First-principles data

At the PET-OMat-S (machine-learned potential) level, PbPTe₃ (P2₁/c) shows a unit cell volume (20 atoms) of 664.2 Å³ and a volume per atom of 33.21 Å³.
According to HSE06 hybrid DFT, HgNa₂Se₂ (I4/mmm) has a cell volume V of 300.3 Å³ and a number of formula units Z of 2.
According to r2SCAN0, CoSn-type PbRh has a volume of the conventional unit cell of 122.2 Å³, a number of atoms in the cell of 6 and a volume per atom of 20.36 Å³.
According to MS2, spinel Cr₂CdS₄ (Fd3̄m) has a unit cell volume (56 atoms) of 1084 Å³.
According to r2SCAN+rVV10, CsRbIn2I6 (R3) has a cell volume V (hexagonal axes) of 1326 Å³ and a number of formula units Z of 3.
According to r2SCAN meta-GGA, In₂CdLu (P4/mmm) has a unit cell volume (4 atoms) of 92.04 Å³.
At the r2SCAN+SOC level, WZrN (Imma) shows a unit cell volume of 162.6 Å³ and a number of atoms in the cell of 12.
At the HSE06 hybrid DFT level, AlLiSiS₄ (I4̄) shows a volume of the conventional unit cell (Z = 2) of 298.1 Å³.